Q: What does r2SCAN give for CoLa2Sr (R-3m)?
A: The Vzz at the Sr nucleus is -0.68 ×10²¹ V/m², the asymmetry parameter of the electric field gradient at Sr is 0.00, the Sr NQCC (absolute value) is 5.00 MHz, the highest zero-field quadrupole resonance frequency of the Sr nuclei is 0.833 MHz, the Vzz at the La nucleus is 2.32 ×10²¹ V/m² and the asymmetry parameter of the electric field gradient at La is 0.00.

Q: What does r²SCAN+U give for CaMn2O6Pu (R3)?
A: The magnetisation μ0M is 1.24 T and the P(EF) is 100 %.

Task: estimate the r²SCAN+rVV10 result for ordered Sn0.5Ge0.5Te (Pm).
Answer: wavenumber shift per unit pressure of the highest-lying mode -6.7 cm-1/GPa, mode Grüneisen parameter γ of the highest optical phonon -1.60, lowest Grüneisen parameter among modes from 50 cm-1 upward -2.7 and bulk modulus (K) 34 GPa

Q: What does r2SCAN give for HfTi2Si2 (P4/mbm)?
A: The Ti NQCC (absolute value) is 3.57 MHz, the highest zero-field quadrupole resonance frequency of the Ti nuclei is 0.754 MHz, the Vzz at the Si nucleus is -2.13 ×10²¹ V/m² and the asymmetry parameter of the electric field gradient at Si is 0.07.

Task: estimate the r²SCAN with HSE06 band edges result for Al on Ge's site in BaGeOF4 (Pbcm) (in the growth that favours it most) (remark: further charges may be stable).
Answer: defect formation energy at the valence band maximum (q = 0) 1.48 eV and defect formation energy at the valence band maximum (q = -1) 3.60 eV

Task: estimate the r2SCAN result for HgPbRb2 (Cmcm).
Answer: Rb 4p PDOS per atom integrated over occupied states 6.0, centre of gravity of the occupied Rb 4p states with respect to the top of the valence band -12.83 eV, Hg 5d PDOS per atom integrated over occupied states 9.9, centre of gravity of the occupied Hg 5d states with respect to the top of the valence band -7.27 eV, Pb 6s PDOS per atom integrated over occupied states 1.8 and centre of gravity of the occupied Pb 6s states with respect to the top of the valence band -8.06 eV

Q: What does r²SCAN + SOC give for Ca2Pt3O8 (R-3m) (remark: The undoped crystal's own electrons and holes change the coefficient by 10 μV/K or more up to 10¹⁸ per cm³ at 900 K, and the second set's often at heavier doping and lower temperature too. Those values hang on the gap, and on giving electrons and holes the same relaxation time. r2SCAN usually makes a gap too narrow. HSE06 gives these bands a gap of 2.98 eV)?
A: The intrinsic electrical conductivity in the a direction divided by the relaxation time at 900 K is 0.0013 ×10¹⁸ per Ω m s and the σcc/τ at zero doping and T = 900 K is 0.0014 ×10¹⁸ per Ω m s.

Q: What does vdW-DF2 give for BaAlCuS3 (Cmcm)?
A: The E_onset (α = 10 μm⁻¹) is 2.316 eV, the power reflection coefficient at 589 nm is 27.07 %, the optical constant n at 589 nm is 3.152, the k at 589 nm is 0.222, the optical constant n at 193 nm is 2.455 and the k at 193 nm is 2.103.